Simulation summary

Na₃Ba₃Bi₂As (#189) by r²SCAN+rVV10 -> electric field gradient V_zz at Na -0.38 ×10²¹ V/m², η of the EFG at Na 0.79, magnitude of C_Q(Na) 0.952 MHz, maximum sodium nuclear quadrupole resonance (NQR) frequency 0.524 MHz, electric field gradient V_zz at Ba 6.86 ×10²¹ V/m², η of the EFG at Ba 0.12
YFeCuGe2 (I-4m2) by r2SCAN -> electric field gradient V_zz at Y -1.23 ×10²¹ V/m², η of the EFG at Y 0.42, electric field gradient V_zz at Fe 1.88 ×10²¹ V/m², η of the EFG at Fe 0.65, electric field gradient V_zz at Cu 0.69 ×10²¹ V/m², η of the EFG at Cu 0.38
AuSbI4 (C2/c) by r²SCAN+rVV10 -> electric field gradient V_zz at Sb 1.59 ×10²¹ V/m², η of the EFG at Sb 0.05, magnitude of C_Q(Sb) 20.9 MHz, maximum antimony nuclear quadrupole resonance (NQR) frequency 6.27 MHz
RbZn4SbO7 (P63mc) by r2SCAN -> electric field gradient V_zz at Rb -0.006 ×10²¹ V/m², η of the EFG at Rb 0.00, magnitude of C_Q(Rb) 0.018 MHz, maximum rubidium nuclear quadrupole resonance (NQR) frequency 0.009 MHz, electric field gradient V_zz at Sb 0.63 ×10²¹ V/m², η of the EFG at Sb 0.00
BaPbF₄ (#123) by r2SCAN -> electric field gradient V_zz at Ba -4.24 ×10²¹ V/m², η of the EFG at Ba 0.00, magnitude of C_Q(Ba) 24.2 MHz, maximum barium nuclear quadrupole resonance (NQR) frequency 12.1 MHz, electric field gradient V_zz at Pb 2.90 ×10²¹ V/m², η of the EFG at Pb 0.00
BaMnIrO₆ (#149) by r²SCAN+U -> electric field gradient V_zz at Ba -13.5 ×10²¹ V/m², η of the EFG at Ba 0.00, magnitude of C_Q(Ba) 77.3 MHz, maximum barium nuclear quadrupole resonance (NQR) frequency 38.7 MHz, electric field gradient V_zz at Mn 1.34 ×10²¹ V/m², η of the EFG at Mn 0.00
NaFeV₂O₇ (#5) by r²SCAN+U -> electric field gradient V_zz at Na 1.59 ×10²¹ V/m², η of the EFG at Na 0.50, magnitude of C_Q(Na) 3.99 MHz, maximum sodium nuclear quadrupole resonance (NQR) frequency 2.08 MHz, electric field gradient V_zz at Fe -1.56 ×10²¹ V/m², η of the EFG at Fe 0.20
Y₄CoAg (#216) by r2SCAN -> electric field gradient V_zz at Co 5.00 ×10²¹ V/m², η of the EFG at Co 0.00, magnitude of C_Q(Co) 50.7 MHz, maximum cobalt nuclear quadrupole resonance (NQR) frequency 10.9 MHz, electric field gradient V_zz at Ag -2.93 ×10²¹ V/m², η of the EFG at Ag 0.00
NaLi2NpBr8 (P-1) by r²SCAN+U -> electric field gradient V_zz at Na -0.94 ×10²¹ V/m², η of the EFG at Na 0.45, magnitude of C_Q(Na) 2.37 MHz, maximum sodium nuclear quadrupole resonance (NQR) frequency 1.23 MHz, electric field gradient V_zz at Li 0.101 ×10²¹ V/m², η of the EFG at Li 0.79
K₃Cu₂Cl₉ (#164) by r2SCAN -> electric field gradient V_zz at Cu 0.24 ×10²¹ V/m², η of the EFG at Cu 0.00, magnitude of C_Q(Cu) 1.29 MHz, maximum copper nuclear quadrupole resonance (NQR) frequency 0.647 MHz
AgMoF₆ (#2) by r²SCAN+U -> electric field gradient V_zz at Ag -3.27 ×10²¹ V/m², η of the EFG at Ag 0.37, electric field gradient V_zz at Mo 15.9 ×10²¹ V/m², η of the EFG at Mo 0.19, magnitude of C_Q(Mo) 8.45 MHz, maximum molybdenum nuclear quadrupole resonance (NQR) frequency 2.52 MHz
CaRhAs₂ (#129) by r2SCAN -> electric field gradient V_zz at Ca -1.17 ×10²¹ V/m², η of the EFG at Ca 0.00, magnitude of C_Q(Ca) 1.16 MHz, maximum calcium nuclear quadrupole resonance (NQR) frequency 0.248 MHz, electric field gradient V_zz at Rh 1.38 ×10²¹ V/m², η of the EFG at Rh 0.00